Calculated properties

formula	symmetry	theory	remark	energy of formation [eV/atom]
rhombohedral Ni4Fe3	R3, rhombohedral	HSE06	doubtful: it includes the strain energy of another functional's geometry	-0.11
rhombohedral HgAg3Na3F8	R-3m, rhombohedral	r2SCAN	-	-1.93
monoclinic AlBaBO4	Cm, monoclinic	r2SCAN	-	-3.09
KHgCdGaPo4	I-4	HSE06+D3	-	-0.29
Ba4SbBr5	Immm	LDA	doubtful: it includes the strain energy of another functional's geometry	-2.14
trigonal Al2Cu2Ge	P-3m1, trigonal	r2SCAN	-	0.03
MgCu2SnS4	P-42m	MS-PBEl	-	-0.55
monoclinic ReHf2S3Se2Te	Cm, monoclinic	LDA	doubtful: it includes the strain energy of another functional's geometry	-1.04
cubic PbZnBa2	Fm-3m, cubic	r2SCAN	-	-0.52
tetragonal Ga4Ba	I4/mmm, tetragonal	r2SCAN+D3(BJ)	-	-0.51
CuFe5O8	F-43m	r2SCAN+U	-	-1.52
cubic NbAg3S4	P-43m, cubic	r2SCAN+rVV10	-	-0.51